Simulation summary

Pd0.233Zn0.767Cu (Pm-3m), random alloy; r²SCAN (remark: The cell didn't keep the structure that is given, since its atoms lie 0.36 Å (rms) from their sites and it was strained by 11%, so its values are those of a distorted form); ⟨Pd–Cu⟩ bond length 2.64 angstrom; ⟨Zn–Cu⟩ bond length 2.59 angstrom
V₀.₅Ti₀.₅O₂ (Pmma), randomly mixed alloy; r²SCAN+U (remark: The cell didn't keep the structure that is given, since the atoms of one kind of site moved 0.16 Å together, so its values are those of a distorted form); ⟨V–O⟩ bond length 1.94 angstrom; ⟨Ti–O⟩ bond length 1.96 angstrom
Al0.625Mo0.375P (F-43m), random alloy; r²SCAN (remark: The cell didn't keep the structure that is given, since its atoms lie 0.36 Å (rms) from their sites, so its values are those of a distorted form); ⟨Al–P⟩ bond length 2.37 angstrom; ⟨Mo–P⟩ bond length 2.43 angstrom
Ta₀.₅Au₀.₅ (Im3̄m), randomly mixed alloy; r²SCAN (remark: The cell didn't keep the structure that is given, since it was strained by 19%, so its values are those of a distorted form); mean length of the tantalum–tantalum bonds in this structure 2.91 angstrom; ⟨Ta–Au⟩ bond length 2.90 angstrom; mean length of the gold–gold bonds in this structure 2.93 angstrom